Simulation summary

Q: What does PET-MAD-S 1.6 (machine-learned potential) give for MgHgTe2 (P3m1)?
A: The volume of the unit cell is 277.8 Å³, the number of formula units Z is 2 and the volume per atom is 34.73 Å³.

Q: What does LAK give for α-PbAlO(BO₃)?
A: The conventional cell volume is 330.7 Å³ and the number of formula units Z is 4.

Q: What does SevenNet-l3i5 (machine-learned potential) give for Na₂KAlF₆ (Fm3̄m, no. 225)?
A: The unit cell volume is 625.8 Å³ and the number of formula units Z is 4.

Task: estimate the DFT-r2SCAN result for MgHgGe₂As₃P (P1, no. 1).
Answer: unit cell volume 193.8 Å³ and number of formula units Z 1